## orthorhombic Ni$_{2}$Se in Cmcm, (010)-oriented surface
DFT-r2SCAN results
remark: on (010), nearest to Se
ΔE‡_diss(NH$_{3}$*, r²SCAN): 3.27 eV
r2SCAN activation energy for NH$_{3}$ dissociation from the gas phase: 3.17 eV
r2SCAN TS energy for NH$_{3}$ dissociation relative to the gas-phase molecule and clean surface: 3.17 eV